Computed values

cubic LaSc₃Co in No. 221 | DFT-r2SCAN | principal EFG component V_zz at the La site 0.00 ×10²¹ V/m² | principal EFG component V_zz at the Sc site -6.23 ×10²¹ V/m² | Sc quadrupolar asymmetry parameter η_Q 0.00 | Sc quadrupolar coupling magnitude 33.2 MHz | highest nuclear quadrupole resonance frequency of scandium 7.11 MHz | principal EFG component V_zz at the Co site 0.00 ×10²¹ V/m²
orthorhombic Mg₂PdO₄ in No. 65 | DFT (LDA) | calculated minimum vertical band gap 1.610 eV
tetragonal ordered Cd₀.₅Zn₀.₅Se in No. 122, selenium-site fluorine | r2SCAN+rVV10 with HSE06 band edges | ZPL energy for hole capture by the -1 charge state 1.35 eV | Franck–Condon shift for hole capture at charge -1 0.50 eV | average phonon energy ⟨ħω⟩ for hole trapping at a defect of charge -1 18 meV | Huang–Rhys factor S (lower bound, hole capture, q = -1) 28.2 | classical barrier for nonradiative hole capture in charge state -1 0.36 eV | luminescence peak if a centre of charge -1 captures a hole radiatively 0.85 eV
orthorhombic Ta₃AlB₄ in No. 47 | DFT-r2SCAN | principal EFG component V_zz at the Al site -0.30 ×10²¹ V/m² | Al quadrupolar asymmetry parameter η_Q 0.81 | Al quadrupolar coupling magnitude 1.08 MHz | highest nuclear quadrupole resonance frequency of aluminum 0.294 MHz
barium monosilicide in contact with aluminum nitride (0001̄) | r2SCAN with HSE06 band edges (remark: this method failed its lab check) | n-type Schottky barrier 2.89 eV | p-type Schottky barrier 2.72 eV
rhombohedral SrLa₂Ag₂Al₇ in No. 166 | DFT-r2SCAN | ε_2^inter(3 eV) 14 | ε_2^inter(5 eV) 6.4
MnFe14Si in Pm-3m | DFT-r2SCAN | total magnetic moment per atom 2.5 μ_B/atom
hexagonal LiCu₃Hf₂O₆ in No. 193 | DFT-HSE06 | ω_max(Γ) in HSE06 without LO-TO splitting 779 1/cm | band strength A of the most intense infrared absorption with the HSE06 hybrid functional 2235 km/mol per formula unit | total IR intensity per unit volume (HSE06) 48.46 km/mol per Å³ | fraction of the total IR intensity in the strongest line (HSE06) 30 % | position of the strongest IR peak (HSE06) 624 1/cm
cubic ordered Mg₂Sn₀.₅Si₀.₅O₄ in No. 216 | DFT-PBEsol | ΔH_f -2.6 eV/atom
cubic MgCu₂Al in No. 225 | DFT-r2SCAN | Cu 3d electron count per atom (filled states) 9.8 | E_F-referenced center of mass of the occupied Cu 3d partial DOS -3.77 eV | Al 3p electron count per atom (filled states) 3.2 | E_F-referenced center of mass of the occupied Al 3p partial DOS -3.49 eV
monoclinic C₇H₃Br₂N in No. 12 | r2SCAN+rVV10 | distance to the convex hull 361 meV/atom | crystal binding energy relative to isolated atoms 5.14 eV/atom | crystallographic density D_x 2.39 g/cm^3
orthorhombic ordered ZnSn₀.₅Ge₀.₅N₂ in No. 31, 600 K | DFT-r2SCAN | cubic-to-harmonic force ratio in percent at classical thermal displacements 21 | percentage share of four-phonon interactions in the scattering of heat-conducting phonons 9 | off-diagonal contribution to lattice thermal conductivity in percent 2
rhombohedral LaY₂Si₆ in No. 166 | DFT-r2SCAN | D(E) averaged from about 0.2 eV below to about 0.2 eV above E_F 0.592 states/eV per atom
orthorhombic TlThBr₅ in No. 71 | r2SCAN+rVV10 | m_e*[010] 0.77 mₑ | electron effective mass m_e* along the a direction 0.95 mₑ | effective electron mass in the c direction 20 mₑ
tetragonal IrCuZn₂ in No. 139, Ir-193 Moessbauer spectrometry | DFT-r2SCAN | Ir isomer shift relative to Ir metal -0.41 mm/s
trigonal Sc₁₀Mg₅B₁₂F₃ in No. 157 | DFT-r2SCAN | mean atomic volume 14 Å^3/atom
amorphous Ge42S38Te20 | r2SCAN+rVV10 (remark: a learned potential made the glass; this method failed its lab check; its conductivities tend to be low) | k_AF (T = 100 K) 0.153 W/(m·K) | k_AF (T = 150 K) 0.166 W/(m·K) | k_AF (T = 200 K) 0.172 W/(m·K) | k_AF (T = 250 K) 0.175 W/(m·K) | k_AF (T = 400 K) 0.179 W/(m·K) | k_AF (T = 500 K) 0.180 W/(m·K)
AlV2O4 in Cmmm | DFT-r2SCAN | ΔH_f -2.7 eV/atom
monoclinic Pb₇SnS₆Se₂ in No. 12, (100) in-plane biaxial strain of -1.5%, no out-of-plane cell relaxation | DFT-PBEsol | calculated electronic band gap 0.0 eV
chalcopyrite CdSiAs₂, (100) biaxial strain, ε = -2.25% | TASK | calculated minimum vertical band gap 1.846 eV; vs experimental value: unstrained CdSiAs2 (chalcopyrite, I-42d): band gap = 1.55 eV (298 K, direct)
ReCl3 in R-3m | r2SCAN+D3 | ΔH_f -0.9 eV/atom; vs experimental value: formation enthalpy = -0.683 eV/atom (hexagonal, 298 K)
melt-quenched amorphous 76.5ZrO₂-9.9Al₂O₃-8.6Ta₂O₅-4.9Y₂O₃ (mol%) | r2SCAN with HSE06's shift (remark: a learned potential made the glass) | calculated Tauc-plot optical bandgap 5.117 eV | index of refraction at 633 nm 2.101
hexagonal TbPtSn in No. 189 | DFT-r2SCAN | reflectance dip wavelength 460 nm | reflectance R(λ_dip) 40 %
rhombohedral PaHTeI in No. 160 | r2SCAN+rVV10 | exfoliation energy normalised by in-plane area 20.2 meV/Å^2 | layer exfoliation energy (ΔE_exf) 72 meV/atom | monolayer DOS at E_F 0.55 per eV per atom | vacuum level difference between the two sides of the monolayer 1.13 eV
RbLuPo2 in R-3m | r2SCAN+rVV10 | Po 6p electron count per atom (filled states) 4.8 | polonium 6p band centre (filled states only, valence band top at zero) -1.94 eV
rhombohedral Bi₂Te₃ in No. 166, tellurium-site antimony, 6c site (0, 0, 0.21), most favorable growth conditions for this defect | r2SCAN+rVV10 with HSE06 band edges | formation energy (E_F = E_g/2) 0.29 eV
Mg2ScN in R-3m, on the lattice of Mg2InN | LDA+SOC | calculated electronic band gap 0.0 eV
triclinic ordered Ge₀.₀₆₂₅Si₀.₉₃₇₅ in No. 2 | DFT-r2SCAN | principal EFG component V_zz at the Ge site 2.13 ×10²¹ V/m² | Ge quadrupolar asymmetry parameter η_Q 0.02 | Ge quadrupolar coupling magnitude 10.1 MHz | highest nuclear quadrupole resonance frequency of germanium 1.68 MHz
monoclinic Na₂MgSnS₄ in No. 10 | r2SCAN+rVV10 | total magnetic moment per atom 0.0 μ_B/atom
La2CuAlS5 in Cmc21, holes | r2SCAN with spin–orbit coupling | peak thermoelectric power factor per relaxation time at 300 K 5.1 ×10¹⁰ W/(m K² s) | peak thermoelectric power factor per relaxation time at 600 K 16 ×10¹⁰ W/(m K² s) | peak thermoelectric power factor per relaxation time at 900 K 26 ×10¹⁰ W/(m K² s)
Pnnm CaBr2(100) on P212121 BaSiO3(001) | r2SCAN+rVV10 | work of interfacial separation 0.300 J/m2 | closest atomic contact across the interface 2.20 angstrom | interface dipole potential step ΔV 2.01 eV
triclinic TlTeS in No. 1, (001) in-plane biaxial strain of +2.25%, no out-of-plane cell relaxation | rev-vdW-DF2 | calculated minimum vertical band gap 0.727 eV